Task: estimate the DFT (r2SCAN) result for CaRhSr₃ in No. 46.
Answer: cell volume (Z = 4) 802.2 Å³ and volume per atom 40.11 Å³

Task: estimate the SCAN result for HfK₂Li₂S₄ in No. 12.
Answer: cell volume (18 atoms) 379.6 Å³ and volume per atom 21.09 Å³

Q: What does DFT (r2SCAN) give for AlAsSeZn in No. 31?
A: The cell volume (Z = 2) is 182.0 Å³ and the volume per atom is 22.75 Å³.

Task: estimate the DFT (r2SCAN) result for Hg₂Pb₃Te₆Zn in No. 156.
Answer: cell volume (Z = 1) 472.7 Å³